Calculated properties

r2SCAN+U predicts that Rb2LiNiF6 (C2/m) has a unit cell volume of 623.6 Å³, a number of formula units Z of 4 and a volume per atom of 15.59 Å³.
r2SCAN+rVV10 predicts that monoclinic SnC2H6F2 (P21/c) has a unit cell volume of 227.7 Å³, a number of formula units Z of 2 and a volume per atom of 10.35 Å³.
r2SCAN gives AuCu3-type YPd3 a unit cell volume of 68.68 Å³, a number of atoms in the cell of 4 and a volume per atom of 17.17 Å³.
r2SCAN gives trigonal Ti3CoPt2Si3 (P3m1) a unit cell volume (Z = 1) of 146.7 Å³.
PET-OMAD-S (machine-learned potential) gives LaAuSi (Pmma) a unit cell volume (6 atoms) of 133.8 Å³ and a volume per atom of 22.30 Å³.
r2SCAN predicts that monoclinic MgTaO (P21/m) has a unit cell volume (Z = 26) of 962.5 Å³ and a volume per atom of 12.34 Å³.
r2SCAN gives tetragonal Ca4ZrPd5 (P4/mmm) a unit cell volume (10 atoms) of 210.4 Å³.
HSE06 predicts that cubic Ta3Ag (Pm-3n) has a unit cell volume (8 atoms) of 142.2 Å³.
PBEsol predicts that orthorhombic LaSO (Cmce) has a unit cell volume (Z = 8) of 452.3 Å³.
PBEsol predicts that Ag2HgSnTe4 (Fmm2) has a unit cell volume (32 atoms) of 1053 Å³.
PBE+D3(BJ) gives rhombohedral Sb2S3 (diantimony trisulfide) (R-3m) a unit cell volume (hexagonal axes) of 354.0 Å³ and a number of formula units Z of 3.
PET-OMAD-S (machine-learned potential) predicts that orthorhombic ordered Sn0.25Si0.25Ge0.5 (Imm2) has a unit cell volume (16 atoms) of 395.0 Å³ and a volume per atom of 24.69 Å³.
rigid-ion Morse (force field) predicts that ZnO (zinc monoxide) has a unit cell volume (4 atoms) of 46.52 Å³.
PBEsol predicts that tetragonal ordered HfIn0.8Al0.2 (P4/mmm) has a unit cell volume of 202.6 Å³ and a number of atoms in the cell of 10.
LDA gives tetragonal ordered Cd0.5Hg0.5Se (I-42d) a unit cell volume of 439.7 Å³ and a number of atoms in the cell of 16.
PBEsol predicts that rhombohedral Al5P2As2Bi (R3m) has a unit cell volume (hexagonal axes, 30 atoms) of 700.1 Å³.
HSE06 predicts that rhombohedral Mg7Se3Te4 (R3m) has a unit cell volume (hexagonal axes) of 1279 Å³ and a number of atoms in the cell of 42.
HSE06+D3 gives monoclinic Hg2Sn3S8 (C2/m) a unit cell volume (26 atoms) of 577.7 Å³ and a volume per atom of 22.22 Å³.
PBEsol gives trigonal Ba2Al3GaO8 (P3) a unit cell volume of 209.9 Å³, a number of formula units Z of 1 and a volume per atom of 14.99 Å³.
PET-OMATPES (a learned potential that was trained on r2SCAN), at its own relaxed structure and not DFT's predicts that orthorhombic heptachromium tricarbide has a unit cell volume (Z = 4) of 368.8 Å³.
r2SCAN+rVV10 predicts that trigonal Sr3Ag2Hg2P4 (P-3m1) has a unit cell volume (11 atoms) of 256.6 Å³.
r2SCAN+rVV10 predicts that rhombohedral CaSiF6 (calcium fluosilicate) (R-3) has a unit cell volume (hexagonal axes, Z = 3) of 299.5 Å³.
HSE06 gives chalcopyrite copper aluminum selenide a unit cell volume (16 atoms) of 350.9 Å³.
r2SCAN+rVV10 gives NbCl4 (C2/m) a unit cell volume of 480.7 Å³, a number of atoms in the cell of 20 and a volume per atom of 24.03 Å³.
r2SCAN gives rhombohedral ErPt6Ga3 (R-3c) a unit cell volume (hexagonal axes, Z = 12) of 1942 Å³.
SOGGA11 predicts that Zr2N2Te (Immm) has a unit cell volume (10 atoms) of 194.0 Å³.
HSE06+D3 gives triclinic C10H7N3 (P-1) a unit cell volume (40 atoms) of 412.0 Å³.
r2SCAN+rVV10 predicts that rhombohedral Rb2AcSe2 (R-3m) has a unit cell volume (hexagonal axes, Z = 3) of 673.2 Å³.
MS-PBEl gives CaMgSb (I4/mmm) a unit cell volume (12 atoms) of 329.8 Å³.
PBEsol gives trigonal NbWCN (P3m1) a unit cell volume of 42.08 Å³ and a number of atoms in the cell of 4.
HSE06 predicts that cubic Bi12SiO20 (bismuth silicon oxide) (I23) has a unit cell volume (66 atoms) of 1049 Å³.
PBEsol gives monoclinic NaGaSi2O6 (C2/c) a unit cell volume (Z = 4) of 422.7 Å³.